Sc3MgIn2 (C2/m, #12) by r2SCAN meta-GGA => Sc–In nearest-neighbor distance 2.99 angstrom, Sc–Mg nearest-neighbor distance 3.07 angstrom
RuPd (P4/nmm, #129) by r2SCAN meta-GGA => interband ε2 at 0.5 eV 136, interband ε2 at 0.75 eV 80, interband ε2 at 1 eV 85, interband ε2 at 1.25 eV 69, interband ε2 at 1.5 eV 55, interband ε2 at 2 eV 37
AgCuIn2S4 (I-42m, #121) by DFT (PBEsol) => bulk modulus 70 GPa
ordered MgSe0.5S0.5 (I-42d, #122) by r2SCAN meta-GGA => conduction-band density-of-states effective mass 0.25 m_e, effective DOS Nc (T = 300 K) 3.1e+18 cm^-3, gap to the next-higher conduction band 0.31 eV, effective mass (holes) 1.7 m_e, hole density-of-states effective mass 3.2 m_e, effective valence band density of states (300 K) 1.4e+20 cm^-3
TlZr2(PO4)3 (R-3c, #167), at 300 K by r2SCAN meta-GGA => 90% quantile of the κL-weighted phonon frequency distribution for a 100 nm grain size 345 1/cm
K3Co2Cl2F5 (Imm2) by r2SCAN+U => Néel temperature 71 K, T_ord (mean field) 138 K, θCW -146 K, magnon bandwidth 24 meV, maximum spin-wave velocity 9.5 km/s
I4/mmm Ca2ZnN2(001) on Fm-3m YN(100) by r2SCAN+rVV10 with HSE06 band edges => VBO (Ca2ZnN2 − YN) -0.0311 eV, CBO (Ca2ZnN2 − YN) 0.503 eV
Fe3PtNi4 (C2/m, #12) by r2SCAN meta-GGA (remark: doubtful: it includes the strain energy of another functional's geometry) => formation energy -0.15 eV atom⁻¹
BaLaTi2O6 (P4/mmm) by r2SCAN+U => width of the photon-energy range with hyperbolic dispersion 0.00 eV, avg. Im ε_inter for λ from 800 to 2500 nm 0.42
KIn2NpI6 (R3) by r2SCAN+U => cell volume per atom 48.2 Å3/atom
In2Al2AsBi3 (R3m, #160) by DFT (PBEsol) => elastic tensor component C44 17.36 GPa, VRH Poisson's ratio 0.306, vL (polycrystal) 3.295 km/s, speed of sound (shear waves, polycrystal) 1.742 km/s, θD from elastic constants 181.9 K
Ta3Mn3Ir3Al2Tl (Imm2, #44), -2.25% biaxial strain in the (001) plane, other dimensions held by PET-OMat-S (machine-learned potential) (remark: without LO-TO splitting) => top zone-centre optical mode 346 1/cm
CuAsF6 (C2/m, #12) by r2SCAN meta-GGA => EFG Vzz (Cu) 0.80 ×10²¹ V/m², asymmetry parameter of the electric field gradient at Cu 0.14, Cu quadrupolar coupling magnitude 4.25 MHz, Cu NQR frequency ν_NQR (highest line) 2.13 MHz, EFG Vzz (As) 0.088 ×10²¹ V/m², asymmetry parameter of the electric field gradient at As 0.75
ZrTi2Pt3Si3 (P3m1) by PET-OMat-S (machine-learned potential) => lowest Γ-point phonon frequency excluding acoustic modes (imaginary reported as negative) 72.39 1/cm
ScVSbO6 (C2/c, #15), at 300 K by r2SCAN+U => lattice thermal conductivity along the a axis within a single 100 nm grain 5.1 W/(m·K), lattice thermal conductivity along the b axis within a single 100 nm grain 4.1 W/(m·K), intragrain lattice thermal conductivity along c for a grain size of 100 nm 3.6 W/(m·K)
InMo3Se3 (P63/m) by r2SCAN meta-GGA => avg. Bader charge (In) 0.69 e, avg. Bader charge (Mo) 0.64 e, avg. Bader charge (Se) -0.87 e